DFT results

Cs₂Tl₂IrO₄ (C2/m, No. 12) was studied in r2SCAN+rVV10 shifted to the HSE06 gap, where its n (λ = 589 nm, E at 10° to a) equals 2.33, its index of refraction along b at a wavelength of 589 nm equals 2.76 and its n (λ = 589 nm, E nearly ⊥ ab) equals 3.28.
Within HSE06, Nd2MoTe3O12 (Pnma) (remark: 4f levels left out) is found to have a calculated minimum direct band gap of 4.18 eV, a calculated E_g^SOC of 4.17 eV and a calculated smallest direct gap including spin–orbit coupling (SOC) of 4.17 eV.
Within r2SCAN, ScMo₅ (Cmmm, No. 65) is found to have a DOS(E_F) of 0.52 per eV per atom.
Rb3MnBr5 (I4/mcm) was studied in r2SCAN+U+rVV10, where its total magnetic moment per atom equals 0.00 μB/atom.
CB electrons in GeTe₂ (I-42d, No. 122) was studied in HSE06 + spin-orbit coupling, where its max. power factor/τ (T = 300 K) equals 5.0 ×10¹⁰ W/(m K² s) and its max. power factor/τ (T = 600 K) equals 13 ×10¹⁰ W/(m K² s).
amorphous Sn65Ge22Zn13 oxide was studied in r2SCAN+rVV10 (remark: a learned potential made the glass), where its specific heat capacity in the harmonic approximation at 100 K equals 0.172 J g⁻¹ K⁻¹, its specific heat capacity in the harmonic approximation at 150 K equals 0.254 J g⁻¹ K⁻¹, its specific heat capacity in the harmonic approximation at 200 K equals 0.319 J g⁻¹ K⁻¹, its specific heat capacity in the harmonic approximation at 250 K equals 0.369 J g⁻¹ K⁻¹, its specific heat capacity in the harmonic approximation at 300 K equals 0.406 J g⁻¹ K⁻¹ and its specific heat capacity in the harmonic approximation at 400 K equals 0.454 J g⁻¹ K⁻¹.
brookite TiO2 (Pbca) was studied in r2SCAN, where its rms vibrational amplitude of titanium along a single axis at T = 0 K equals 0.040 angstrom and its rms vibrational amplitude of oxygen along a single axis at T = 0 K equals 0.054 angstrom.
Within GW (G0W0@HSE06), 4H-Ge (P63/mmc) is found to have a calculated minimum direct band gap of 0.71 eV, a quasiparticle residue at the top of the valence band of 0.78 and a spectral weight of the quasiparticle peak at the CBM of 0.79.